Simulation summary

formula	space group	functional	energy of formation [eV per atom]
Mg4BaGeSi2	No. 123	r2SCAN	-0.40
intermetallic Ba2AgAuIn	No. 44	r2SCAN	-0.56
intermetallic Ni13Cu3	No. 38	r2SCAN	0.04
CuCs2Br2Cl2	No. 64	r²SCAN+U+rVV10	-1.54
delafossite InCuO2	-	revPBE+D3	-1.00
SrScGa	P4/nmm	r2SCAN	-0.39
sodium bismuth selenide NaBiSe2	No. 166	r2SCAN	-0.86
zinc indium selenide ZnIn2Se4	No. 156	r²SCAN+rVV10	-0.67